Calculated properties

Task: estimate the DFT (r2SCAN) result for ScTi (Pbcm) (remark: The state that began with all its spins parallel has lost its moments, and lies 20 meV per spin above this order in r2SCAN, which is far less than parallel spins do in the model. So its spins don't follow the model, and none of these values can be relied on).
Answer: Weiss temperature -199 K and spin-wave bandwidth 473 meV